crystal  space group  functional  plasma energy ħω_p from σ_1(ω) below 0.5 eV in dynamical mean-field theory [eV]
Mn7N2Pd  P4/mmm, No. 123  r²SCAN+DMFT at 600 K with no U on the anions and a fixed double counting, paramagnetic, from the conductivity under 0.5 eV  3.38
ErGe2Mn2  I4/mmm, No. 139  r²SCAN+DMFT at 600 K with a fixed double counting, paramagnetic, from the conductivity under 0.5 eV  2.89